{"compound": "Mn₂FePt", "space_group": "#123", "method": "PBE+rVV10L", "magnetic moment [μB per formula unit]": 7.05}
{"compound": "TaSi₂N₄", "space_group": "#194", "method": "r2SCAN", "magnetic moment [μB per formula unit]": 0.00}
{"compound": "Cu₃NiPd₂O₆", "space_group": "#47", "method": "r2SCAN", "magnetic moment [μB per formula unit]": 0.00}
{"compound": "TiTaO₄", "space_group": "#109", "method": "r²SCAN+rVV10", "remark": "other calculations of this phase find no net moment", "magnetic moment [μB per formula unit]": 1.00}
{"compound": "Ta₂Fe₄GaAl", "space_group": "#123", "method": "PBEsol", "magnetic moment [μB per formula unit]": 0.00}
{"compound": "K₂SrNb₂O₇", "space_group": "#139", "method": "HSE06", "magnetic moment [μB per formula unit]": 0.00}
{"compound": "Zr3ZnN", "space_group": "Cmcm", "method": "r²SCAN+rVV10", "magnetic moment [μB per formula unit]": 0.00}
{"compound": "Mg₁₆TeSe₁₂S₃", "space_group": "#194", "method": "r2SCAN", "magnetic moment [μB per formula unit]": 0.00}
{"compound": "Li₂Hg₃S₄", "space_group": "#12", "method": "r²SCAN+rVV10", "magnetic moment [μB per formula unit]": 0.00}
{"compound": "Ca3Y3MnS8", "space_group": "R-3m", "method": "r2SCAN", "magnetic moment [μB per formula unit]": 0.00}
{"compound": "LaTi₂Al₂₀", "space_group": "#227", "method": "SCAN", "magnetic moment [μB per formula unit]": 0.21}
{"compound": "Li₂BiNi₃O₈", "space_group": "#212", "method": "r²SCAN+U", "magnetic moment [μB per formula unit]": 3.00}
{"compound": "Ti₃Si", "space_group": "#86", "method": "r2SCAN", "magnetic moment [μB per formula unit]": 0.00}
{"compound": "LiAg₃TiTe₄", "space_group": "#215", "method": "r²SCAN+rVV10", "magnetic moment [μB per formula unit]": 0.00}
{"compound": "MnGa", "space_group": "#63", "method": "LDA", "remark": "another spin order may be lower", "magnetic moment [μB per formula unit]": 2.52}
{"compound": "Co₃NiCu₂", "space_group": "#187", "method": "PBEsol", "remark": "another spin order may be lower", "magnetic moment [μB per formula unit]": 4.79}